First-principles data

AgZnVO4 (I-4, No. 82) / r2SCAN meta-GGA / elastic constant (C16) -0.8 GPa
La4N2Se2S (C2/m, No. 12) / HSE06 with spin–orbit coupling / undoped Seebeck coefficient with scattering by density of states (900 K) 206 μV/K
Fr3Pu2Cl8 (P-1, No. 2) / HSE06 hybrid DFT / calculated band gap 0.58 eV
fluorite-type SrCl2 / BLYP (remark: of the electrons alone, at long wavelengths) / refractive index 1.67 / birefringence 0.000 [experiment: refractive index 1.65 (at 589 nm)]
body-centered tetragonal In, dilute Nb solute / r2SCAN meta-GGA (remark: it replaces In) / heat of solution from its element 1.02 eV / heat of solution at saturation 1.49 eV / change of volume -21.3 Å³ per solute atom / solute moment 1.1 μB
Ca2Ag4Al5 (Fmmm, No. 69) / r2SCAN meta-GGA / mean Bader basin volume (Ca) 14.6 Å³ / mean Bader basin volume (Ag) 27.4 Å³ / mean Bader basin volume (Al) 16.8 Å³
NiPd7(111) (Fm-3m, No. 225) / r2SCAN meta-GGA / adsorption energy of H by r2SCAN -0.64 eV / adsorption energy of S by r2SCAN -1.83 eV / adsorption energy of H less that of S by r2SCAN 1.18 eV
Sr2LuInTe4 (P2/m, No. 10) / DFT (PBEsol) / calculated band gap 0.00 eV
K2TlPaTe4 (P2/m, No. 10) / r2SCAN+rVV10 shifted to the HSE06 gap / refractive index at long wavelengths 2.66 / electronic permittivity 7.08 / refractive index at 589 nm 3.25 / birefringence at long wavelengths 0.449 / birefringence at 589 nm 0.867 / onset of direct absorption at 1 per μm 1.76 eV
monoclinic Bi2O3 / r2SCAN meta-GGA / elastic constant (C46) 6.6 GPa
Cd2SeS (P-4m2), S vacancy / DD-RSH-CAM / transition level above valence band (+2/0) 1.62 eV / transition level below conduction band (+2/0) 0.65 eV
Ca4Se3 (R-3m) / HSE06 hybrid DFT / volume 29.1 Å³ per atom